Simulation summary

ordered Mg0.5Zn0.5O (R-3m)
functional: rigid-ion Morse (force field)
E − E(Cm): -95.47 meV per atom